Simulation summary

| crystal | symmetry | functional | remark | result |
|---|---|---|---|---|
| In2Te3 | #58 | r2SCAN+rVV10 | - | net magnetic moment per f.u. 0.00 Bohr magnetons |
| Sr4ZrTi3O12 | I4mm | r2SCAN | - | magnetic moment 0.00 μB/formula unit |
| NSbSc | #12 | r2SCAN+rVV10 | - | magnetic moment 0.00 μB/formula unit |
| F6Na2Sn | #136 | r2SCAN+rVV10 | - | total moment μ_tot 0.00 μB per formula unit |
| InRu2Sc | #225 | r2SCAN | the magnetic order is undecided | total moment μ_tot 0.39 μB per formula unit |
| F2GeIK | #11 | r2SCAN+rVV10 | - | net moment per formula unit 0.00 μB |
| HfAu2 | I4/mmm | revPBE | - | total magnetic moment 0.00 μB/formula unit |
| Br6CrFe2 | #14 | r2SCAN+U+rVV10 | - | net moment 0.00 μB/formula unit |
| MgVB4 | Immm | r2SCAN | - | net magnetic moment per f.u. 0.00 Bohr magnetons |
| calcite-type BFeO3 | - | r2SCAN+U | - | net moment per formula unit 0.00 μB |
| Ba7O9 | #2 | r2SCAN | - | net magnetic moment 0.00 μB/formula unit |
| CHf4NSn2 | #164 | r2SCAN | - | total moment μ_tot 0.00 μB per formula unit |
| Gd3NSc | #221 | optB86b-vdW+U | another spin order may be lower | total magnetic moment 22.83 μB per formula unit |
| CoGa2Rh3 | #10 | PBEsol | doubtful: it relaxed to a cell whose proportions differ from the given one's by over 8%; another spin order may be lower | total magnetic moment per formula unit 2.74 μB |
| B6Ba2MgO12 | #148 | r2SCAN+rVV10 | - | total spin moment 0.00 μB/formula unit |
| AgAsCoO4 | #14 | PBE+U | - | total spin moment per formula unit 0.00 μB |
| Cl6O3Tb4 | #162 | r2SCAN+rVV10 | 4f moments left out | total magnetic moment 0.00 μB/formula unit |
| DyO4Ta | #13 | HSE06 | not the ground state | net magnetic moment 5.00 μB per formula unit |
| BiO7RuTa | #2 | r2SCAN+rVV10 | - | magnetic moment 0.00 μB per formula unit |
| Co4Mn3 | #107 | r2SCAN | another spin order may be lower | magnetic moment 18.20 μB/formula unit |
| CrN5Nb4 | #87 | r2SCAN | another spin order may be lower | total spin moment 2.74 μB/formula unit |
| Al16Ga7In8IrO48 | #3 | HSE06 | - | net moment 0.00 μB/formula unit |
| MnP-type MoAs | Pnma | PBEsol | - | net magnetic moment per f.u. 0.00 Bohr magnetons |
| Bi2Ni | #63 | r2SCAN+rVV10 | - | total spin moment per formula unit 0.00 μB |
| CoNi2PtW2 | #99 | r2SCAN | another spin order may be lower | net moment 2.16 μB/formula unit |
| AlO5ScTi | #2 | r2SCAN | - | total magnetic moment per formula unit 0.00 μB |
| layered LiO2Rh | - | r2SCAN+rVV10 | - | total magnetic moment 0.00 μB/formula unit |
| A15 Ti3Ir | Pm-3n | r2SCAN+D4 | - | total magnetic moment 0.35 μB per formula unit |
| CaGa2Se4 | Cc | r2SCAN+D3 | - | magnetic moment 0.00 μB/formula unit |
| L10 GaMn | #123 | PBEsol | other calculations of this phase find no net moment | magnetic moment per formula unit 2.4 μB |
| Fe2InSe2 | #139 | WC | another spin order may be lower | net magnetic moment per f.u. 5.43 Bohr magnetons |
| Gd2Ge4LuRu4 | #71 | PBE+U | another spin order may be lower | net moment per formula unit 14.35 μB |